{"compound": "Ir4S3Sb4Te", "space_group": "R3, No. 146", "method": "LAK", "E_onset (α = 10 μm⁻¹) [eV]": 2.012, "reflectance at 589 nm [%]": 44.76, "RI at 589 nm": 4.960, "imaginary part of the refractive index at 589 nm": 0.625, "RI at 193 nm": 1.852, "imaginary part of the refractive index at 193 nm": 2.363}